Calculations on Ga₃PTe₃ (Cm) with r2SCAN+rVV10 yield an elastic constant (C46) of 6.0 GPa.
With DFT (r2SCAN), we obtain for LaBO₃ (P-1) an elastic constant (C44) of 25.3 GPa, an elastic constant (C55) of 34.6 GPa, an elastic constant (C66) of 45.6 GPa, an elastic constant (C14) of -6.5 GPa, an elastic constant (C15) of -30.7 GPa and an elastic constant (C16) of -26.3 GPa.
With r2SCAN+rVV10, we obtain for Tl₂AgVS₄ (C2/c) an elastic constant (C44) of 7.9 GPa, an elastic constant (C55) of 3.5 GPa, an elastic constant (C66) of 7.6 GPa, an elastic constant (C15) of 1.7 GPa, an elastic constant (C25) of -0.7 GPa and an elastic constant (C35) of -2.8 GPa.
Calculations on Ti₅S₄ (I4/m) with DFT (r2SCAN) yield an elastic constant (C16) of 3.9 GPa.
Calculations on AgMnAs₂O₇ (C2) with r2SCAN+U yield an elastic constant (C46) of -17.2 GPa.
With r2SCAN+rVV10, we obtain for Cu(NH3)5F2·NH3 (P21) an elastic constant (C44) of 12.6 GPa, an elastic constant (C55) of 8.0 GPa, an elastic constant (C66) of 11.1 GPa, an elastic constant (C15) of -4.1 GPa, an elastic constant (C25) of -0.6 GPa and an elastic constant (C35) of 7.1 GPa.
Calculations on YGe₂ (Cmmm) with DFT (r2SCAN) yield an elastic constant (C11) of 127 GPa, an elastic constant (C12) of 62.4 GPa, an elastic constant (C13) of 48.6 GPa, an elastic constant (C22) of 97.6 GPa, an elastic constant (C23) of 44.2 GPa and an elastic constant (C33) of 157 GPa.
With DFT (r2SCAN), we obtain for Mn16SiC4 (C2/m) an elastic constant (C44) of 96.6 GPa, an elastic constant (C55) of 99.4 GPa, an elastic constant (C66) of 83.6 GPa, an elastic constant (C15) of 10.3 GPa, an elastic constant (C25) of -6.6 GPa and an elastic constant (C35) of 23.2 GPa.
With DFT (r2SCAN), we obtain for PdCu₂Ga₂ (C2/m) an elastic constant (C46) of -8.3 GPa.
Calculations on LaMgGa₂Al (I-4m2) with DFT (r2SCAN) yield an elastic constant (C11) of 126 GPa, an elastic constant (C12) of 38.4 GPa, an elastic constant (C13) of 45.7 GPa, an elastic constant (C33) of 108 GPa, an elastic constant (C44) of 46.4 GPa and an elastic constant (C66) of 54.8 GPa.
With DFT (r2SCAN), we obtain for CoGeAs (P2₁/c) an elastic constant (C46) of -0.1 GPa.
With r2SCAN+rVV10, we obtain for C₂₀H₂₄N₂O₁₀ (P-1) an elastic constant (C11) of 55.8 GPa, an elastic constant (C12) of 27.9 GPa, an elastic constant (C13) of 25.2 GPa, an elastic constant (C22) of 29.8 GPa, an elastic constant (C23) of 18.4 GPa and an elastic constant (C33) of 49.9 GPa.
Calculations on V₃Mo₃Al₂ (R32) with DFT (r2SCAN) yield an elastic constant (C11) of 322 GPa, an elastic constant (C12) of 132 GPa, an elastic constant (C13) of 146 GPa, an elastic constant (C33) of 325 GPa, an elastic constant (C44) of 101 GPa and an elastic constant (C14) of 20.7 GPa.
Calculations on MoNiB₂ (Pnma) with DFT (r2SCAN) yield an elastic constant (C44) of 172 GPa, an elastic constant (C55) of 151 GPa and an elastic constant (C66) of 235 GPa.
Calculations on Y₃AgIn₂ (P4/mmm) with DFT (r2SCAN) yield an elastic constant (C11) of 91.5 GPa, an elastic constant (C12) of 47.1 GPa, an elastic constant (C13) of 55.2 GPa, an elastic constant (C33) of 91.3 GPa, an elastic constant (C44) of 45.0 GPa and an elastic constant (C66) of 42.1 GPa.
Calculations on BaHfS3 (Pnma) with DFT (r2SCAN) yield an elastic constant (C44) of 39.3 GPa, an elastic constant (C55) of 45.6 GPa and an elastic constant (C66) of 40.9 GPa.
With DFT (r2SCAN), we obtain for CaLaCo₄Ge₄ (P4/mmm) an elastic constant (C11) of 189 GPa, an elastic constant (C12) of 37.0 GPa, an elastic constant (C13) of 67.1 GPa, an elastic constant (C33) of 142 GPa, an elastic constant (C44) of 64.8 GPa and an elastic constant (C66) of 62.1 GPa.
Calculations on SrPdGa4 (Cmcm) with DFT (r2SCAN) yield an elastic constant (C44) of 32.1 GPa, an elastic constant (C55) of 49.7 GPa and an elastic constant (C66) of 31.4 GPa.
With DFT (r2SCAN), we obtain for TaFeRuZn (F-43m) an elastic constant (C11) of 263 GPa, an elastic constant (C12) of 159 GPa and an elastic constant (C44) of 107 GPa.
Calculations on SnV3O9 (Cc) with r2SCAN+U yield an elastic constant (C11) of 64.1 GPa, an elastic constant (C12) of 29.3 GPa, an elastic constant (C13) of 12.0 GPa, an elastic constant (C22) of 92.1 GPa, an elastic constant (C23) of 34.8 GPa and an elastic constant (C33) of 68.0 GPa.
Calculations on MgZr₄Rh (P4/mmm) with DFT (r2SCAN) yield an elastic constant (C11) of 158 GPa, an elastic constant (C12) of 71.2 GPa, an elastic constant (C13) of 79.0 GPa, an elastic constant (C33) of 80.7 GPa, an elastic constant (C44) of 62.8 GPa and an elastic constant (C66) of 33.1 GPa.
Calculations on BaIn₂Bi (Cmcm) with r2SCAN+rVV10 (remark: elastically unstable) yield an elastic constant (C44) of -6.3 GPa, an elastic constant (C55) of 12.2 GPa and an elastic constant (C66) of 16.6 GPa.
Calculations on CaY₄Se₅ (I4/m) with DFT (r2SCAN) yield an elastic constant (C11) of 167 GPa, an elastic constant (C12) of 42.5 GPa, an elastic constant (C13) of 21.8 GPa, an elastic constant (C33) of 193 GPa, an elastic constant (C44) of 23.4 GPa and an elastic constant (C66) of 44.6 GPa.
With DFT (r2SCAN), we obtain for Sc4SbSe2 (Cmcm) an elastic constant (C44) of 26.3 GPa, an elastic constant (C55) of 40.0 GPa and an elastic constant (C66) of 61.5 GPa.
With DFT (r2SCAN), we obtain for YSc₅P₆ (C2/m) an elastic constant (C11) of 185 GPa, an elastic constant (C12) of 50.7 GPa, an elastic constant (C13) of 62.2 GPa, an elastic constant (C22) of 186 GPa, an elastic constant (C23) of 62.7 GPa and an elastic constant (C33) of 174 GPa.
Calculations on KPt₂S₃ (R-3m) with DFT (r2SCAN) yield an elastic constant (C11) of 102 GPa, an elastic constant (C12) of 34.6 GPa, an elastic constant (C13) of 17.5 GPa, an elastic constant (C33) of 37.3 GPa, an elastic constant (C44) of 8.0 GPa and an elastic constant (C14) of -1.5 GPa.
With r2SCAN+rVV10, we obtain for Sr₂LaIr (Amm2) an elastic constant (C11) of 79.8 GPa, an elastic constant (C12) of 30.0 GPa, an elastic constant (C13) of 10.8 GPa, an elastic constant (C22) of 67.4 GPa, an elastic constant (C23) of 18.1 GPa and an elastic constant (C33) of 39.1 GPa.
With r2SCAN+U, we obtain for K₆Co₂O₇ (P2₁/c) an elastic constant (C44) of 21.2 GPa, an elastic constant (C55) of 18.1 GPa, an elastic constant (C66) of 21.5 GPa, an elastic constant (C15) of 1.9 GPa, an elastic constant (C25) of 2.7 GPa and an elastic constant (C35) of 1.9 GPa.
Calculations on Ba3Sr3Sb4As2 (P-62m) with r2SCAN+rVV10 and r2SCAN yield an elastic constant (C11) of 59.5 GPa, an elastic constant (C12) of 28.3 GPa, an elastic constant (C13) of 21.6 GPa, an elastic constant (C33) of 58.6 GPa and an elastic constant (C44) of 23.1 GPa.
With r2SCAN+rVV10, we obtain for C₈H₁₀K₂N₂Zn (C2/c) an elastic constant (C11) of 14.5 GPa, an elastic constant (C12) of 6.6 GPa, an elastic constant (C13) of 8.9 GPa, an elastic constant (C22) of 18.0 GPa, an elastic constant (C23) of 9.0 GPa and an elastic constant (C33) of 18.1 GPa.
Calculations on Mg₈Ir₂Ag (C2/m) with DFT (r2SCAN) yield an elastic constant (C46) of 2.8 GPa.
Calculations on KAuO₂ (Pmmm) with DFT (r2SCAN) yield an elastic constant (C11) of 267 GPa, an elastic constant (C12) of 13.1 GPa, an elastic constant (C13) of 45.4 GPa, an elastic constant (C22) of 52.0 GPa, an elastic constant (C23) of 29.0 GPa and an elastic constant (C33) of 125 GPa.